Calculated properties

According to TPSS, MgMoRuIr (space group F-43m) has a unit cell volume (16 atoms) of 236.5 Å³.
At the DFT (PBEsol) level, Cd5Be2Se2Te5 (space group R3m) shows a unit cell volume (hexagonal axes, 42 atoms) of 1220 Å³.
According to PET-MAD-S 1.6 (machine-learned potential), SnZnSeTe (space group P3m1) has a unit cell volume (Z = 1) of 132.7 Å³.
At the DFT-LDA level, Rb2PdTe2 (space group Immm) shows a unit cell volume (Z = 2) of 326.7 Å³.
According to BEEF-vdW, Al4AsSb3 (space group P3m1) has a unit cell volume of 230.3 Å³ and a number of formula units Z of 1.
At the HSE06 hybrid DFT level, Sr2Ca2MgIn3 (space group R3m) shows a unit cell volume (hexagonal axes, 24 atoms) of 760.3 Å³.
At the DFT (PBEsol) level, CuNiTe2 (space group R-3m) shows a unit cell volume (hexagonal axes) of 225.0 Å³ and a number of atoms in the cell of 12.
At the r2SCAN meta-GGA level, Sn2AsS (space group R-3m) shows a unit cell volume (hexagonal axes, Z = 3) of 286.9 Å³ and a volume per atom of 23.90 Å³.